Mg8Hg8Zn16SeS31 (Cm), (010) surface by r2SCAN meta-GGA → surface energy 0.48 J/m2